First-principles data

At the SevenNet-l3i5 (machine-learned potential) level, PbTe (P6_3/mmc) shows a lowest zone-center optical phonon frequency (negative if imaginary) of 20.62 cm^-1.